* Mn2 O24 P6 Sb1 Ti3 [R3]: r2SCAN+U antimony electric field gradient (V_zz) -3.87 ×10²¹ V/m², electric field gradient asymmetry η at the antimony nucleus 0.00, abs(C_Q) for Sb 50.8 MHz, frequency of the uppermost Sb NQR line 15.2 MHz
* Hf1 Ni1 Zr2 [Cmcm]: DFT (r2SCAN) hafnium electric field gradient (V_zz) 0.66 ×10²¹ V/m², electric field gradient asymmetry η at the hafnium nucleus 0.39, abs(C_Q) for Hf 53.7 MHz, frequency of the uppermost Hf NQR line 11.3 MHz, zirconium electric field gradient (V_zz) -4.11 ×10²¹ V/m², electric field gradient asymmetry η at the zirconium nucleus 0.23
* Ba1 Lu2 S4 [Pnma]: DFT (r2SCAN) barium electric field gradient (V_zz) 5.17 ×10²¹ V/m², electric field gradient asymmetry η at the barium nucleus 0.60, abs(C_Q) for Ba 29.5 MHz, frequency of the uppermost Ba NQR line 15.6 MHz
* YAcUO6 [P-31c]: DFT (r2SCAN) yttrium electric field gradient (V_zz) 7.81 ×10²¹ V/m², electric field gradient asymmetry η at the yttrium nucleus 0.00, actinium electric field gradient (V_zz) 6.50 ×10²¹ V/m², electric field gradient asymmetry η at the actinium nucleus 0.00, uranium electric field gradient (V_zz) 35.7 ×10²¹ V/m², electric field gradient asymmetry η at the uranium nucleus 0.00